Simulation summary

At the r2SCAN+rVV10 level, the SiO₂(01-11) (P3₂21)/AgTaF₆(102) (P4₂/mcm) interface shows a shortest distance across of 1.58 Å.
According to DFT-r2SCAN, YCoAl₁₁ (C2/m) has a colour CIELAB (L*) of 87, a colour CIELAB (a*) of 1, a colour CIELAB (b*) of 0.00 and a colour CIELAB (C*) of 1.
According to r2SCAN+rVV10, Cs₂NdSmSe₄ (P2/m) has a volume of 33.7 Å³/atom.
According to DFT-r2SCAN, Hf₄As₃P (P-3m1) has an interband ε2 (3 eV) of 9.3 and an interband ε2 (5 eV) of 11.
According to DFT-r2SCAN, LuBi2O4I (P4/mmm) (at 300 K) has a frequency below which heat is carried (50%) of 64 cm-1 and a frequency below which heat is carried (90%) of 291 cm-1.
According to DFT-r2SCAN, ScPtGa2 (Cmcm) has a shear modulus of 58.6 GPa, a Young's modulus of 153 GPa, a Poisson ratio of 0.30, a density of 9.35 g/cm³, a hydrostatic bulk modulus of 128 GPa and a universal anisotropy index of 0.83.
According to r2SCAN and r2SCAN+rVV10, Ba₂Ag₂Se₃ (C2/m) has an electronic permittivity of 6.47, an ionic permittivity of 7.15, a refractive index of 2.54, a birefringence of 0.089, a reflectance below the gap of 0.190 and an electronic polarisability of 30.3 Å³ per formula unit.
According to DFT-r2SCAN, BaAu₆Ge₂ (P4/mmm) has a nearest neighbours (Au–Ge) of 2.62 Å, a nearest neighbours (Au–Au) of 2.89 Å and a nearest neighbours (Ba–Au) of 3.46 Å.
According to DFT (LDA), CaHfIr (P4/nmm) has a density of states within about 0.4 eV of the Fermi level of 0.886 states/eV per atom.
At the DFT-r2SCAN level, Cs3AuGe4 (Pmmn) shows a gap slope with pressure of -35.3 meV/GPa, a calculated gap slope with log volume of 0.60 eV, a calculated least direct gap slope with log volume of 0.50 eV and a hydrostatic bulk modulus of 16.9 GPa.
At the DFT-r2SCAN level, YRh₃Cu₂ (P6/mmm) shows a plasma frequency of 3.72 eV, a rms Fermi velocity of 3.14 ×10⁵ m/s, a resistivity times mean free path of 12.3 ×10⁻¹⁶ Ω m², a lowest plasma frequency of 3.62 eV, a highest plasma frequency of 3.90 eV and a resistivity times mean free path along best axis of 10.6 ×10⁻¹⁶ Ω m².
According to r2SCAN and r2SCAN+rVV10, Mg₂TeS (I-42d) has a static dielectric constant of 7.1.
At the DFT-r2SCAN level, Mg2Rh5BeB2 (P4/mbm) shows an absorption of a small sphere in water (400 to 700 nm) of 20 μm²/μm³ and an absorption of a small sphere in water (700 to 1350 nm) of 6.2 μm²/μm³.
At the r2SCAN+rVV10 with HSE06 band edges level, an Al-site vacancy (V_Al) in CdAl₄Sb₄S (R3m) (site 3a: 0 0 0.79) shows a transition level above valence band (-1/-2) of 0.60 eV, a transition level below conduction band (-1/-2) of 0.74 eV, a transition level above valence band (-2/-3) of 1.22 eV and a transition level below conduction band (-2/-3) of 0.13 eV.
According to DFT-r2SCAN, the (102) surface of YPdGa2Al4 (P4/mmm) (ending in Al over Ga) has a tensile surface stress averaged over directions of 1.3 N/m.
According to DFT-r2SCAN, SrAg₄In (F-43m) has a states at the Fermi level of 0.42 per eV per atom.
At the r2SCAN+rVV10 level, GaNb4Te4Se4 (F-43m) shows a bulk over shear modulus of 2.19, a longitudinal sound speed of 3.92 km/s, a transverse sound speed of 2.09 km/s, a mean sound speed of 2.33 km/s, a Debye temperature of 236 K and a minimum lattice thermal conductivity of 0.52 W/(m K).
At the DFT-r2SCAN level, CsMg(NH)(NH₂) (Pnma) shows a volume of 13.9 Å³/atom.
According to DFT-PBEsol, CsKWO₂F₄ (Cm) (under biaxial strain of -1.5% in the (001) plane) has a volume of 17.7 Å³/atom.
At the DFT-r2SCAN level, Ag₃PS₄ (silver thiophosphate) (Pmn2₁) shows a shear modulus of 11.4 GPa, a Young's modulus of 31.4 GPa, a Poisson ratio of 0.38, a density of 4.67 g/cm³, a hydrostatic bulk modulus of 37.8 GPa and a universal anisotropy index of 1.0.
At the r2SCAN+rVV10 with HSE06 band edges level, a H interstitial defect (Hᵢ) in Ba₄SeS₃ (Cmmm) (under the most favorable growth conditions for the defect) shows a formation energy with Fermi level at valence band top (charge +1) of -0.28 eV and a formation energy with Fermi level at valence band top (charge -1) of 3.59 eV.
According to r2SCAN with spin–orbit coupling, K2LiLuSb2 (Ibam) has a r2SCAN gap with the coupling of 1.37 eV.
According to WC, L12 Ni₃Pd (Pm-3m) has a volume of 11.6 Å³/atom.
According to DFT-r2SCAN, SrPd2S3 (P41212) has a volume of 23.1 Å³/atom.